GGA-PBEsol run on Ti2WTa (Fm-3m, #225) finished: elastic-constant Debye temperature T_D = 235.8 K
PBE+D3(BJ) run on ZnSiN2 (P3m1, #156) finished: elastic-constant Debye temperature T_D = 662.6 K